crystal, symmetry, theory, result
Mg3RhAg, Cmcm, DFT-r2SCAN, resistivity times mean free path along worst axis 20.4 ×10⁻¹⁶ Ω m²
K2BaAcF8, "I-4m2, No. 119", DFT-r2SCAN, resistivity times mean free path along worst axis 105 ×10⁻¹⁶ Ω m²; spin polarisation of current -100 %